DFT results

crystal & space group & functional & result & experimental value \\
\hline
Gd3O7Sb & Cmcm & r²SCAN & maximum spin moment within an atomic sphere 6.88 μ_B; avg. spin splitting (VBM − 1 eV to VBM) 0.008 eV; average spin splitting in the lowest 1 eV of unoccupied states 0.003 eV; energy of the most stable non-altermagnetic spin configuration with respect to the most stable altermagnetic one 0.0 meV per magnetic atom & - \\
AgIrLa2O6 & R-3 & r²SCAN & maximum spin moment within an atomic sphere 0.80 μ_B & - \\
Co2PdTa2 & P4/mbm & r²SCAN & maximum spin moment within an atomic sphere 0.58 μ_B; avg. spin splitting (VBM − 1 eV to VBM) 0.059 eV; average spin splitting in the lowest 1 eV of unoccupied states 0.067 eV; highest degree of spin polarisation of an electric current 32 % & - \\
AsMnZr & Pnma & r²SCAN & maximum spin moment within an atomic sphere 3.19 μ_B; avg. spin splitting (VBM − 1 eV to VBM) 0.067 eV; average spin splitting in the lowest 1 eV of unoccupied states 0.084 eV; highest degree of spin polarisation of an electric current 7 %; energy of the most stable non-altermagnetic spin configuration with respect to the most stable altermagnetic one 26 meV per magnetic atom & - \\
RaNi2F6 & P-31m & r2SCAN+U & maximum spin moment within an atomic sphere 1.75 μ_B & - \\
Pb2S6Tl3U & C2/m & r2SCAN+rVV10 & maximum spin moment within an atomic sphere 1.22 μ_B & - \\
MnF2 & Pa-3 & r2SCAN+U & maximum spin moment within an atomic sphere 4.30 μ_B; avg. spin splitting (VBM − 1 eV to VBM) 0.013 eV; average spin splitting in the lowest 1 eV of unoccupied states 0.008 eV; energy of the most stable non-altermagnetic spin configuration with respect to the most stable altermagnetic one 0.1 meV per magnetic atom & MnF2 (rutile, P42/mnm): ordered moment = 5 μB (for Mn) \\
Ag2NiGeS4 & P1 & r²SCAN & maximum spin moment within an atomic sphere 1.34 μ_B & - \\